Within r²SCAN + spin-orbit coupling, conduction-band electrons in trigonal Ca2BaS3 (P-3m1) is found to have a thermopower at 600 K for a doping level of 1e+18 cm⁻³ of -596 μV/K, a thermopower at 600 K for a doping level of 1e+19 cm⁻³ of -398 μV/K, a thermopower at 600 K for a doping level of 1e+20 cm⁻³ of -208 μV/K and a thermopower at 600 K for a doping level of 1e+21 cm⁻³ of -63 μV/K. cristobalite-type BPO4 (I-4) (element: O, hole: whole) was studied in r2SCAN meta-GGA, where its ΔE (1st peak − 1st inflection point) equals 1.9 eV. VBiO5 (C2/c) (on the lattice of VSbO5) was studied in HISS, where its lowest ω_opt(Γ) (< 0 if imaginary) equals -39.87 cm⁻¹. monoclinic Ti3Na2Cl8 (C2/m) was studied in r²SCAN+U, where its net magnetization equals 0.15 μB per atom.